alpha-Si3N4 in P31c, interstitial B / r2SCAN (remark: with the framework broken) / E_bind (single B interstitial) -5.64 eV
Tm8Ru3Pt21 in Fm-3m, interstitial B / r2SCAN (remark: 4f moments left out) / E_bind (single B interstitial) 2.92 eV / change in cell volume induced by one extra boron atom 3.6 Å^3 / Δμ_tot of the cell upon incorporation of a single B atom -2.78 μB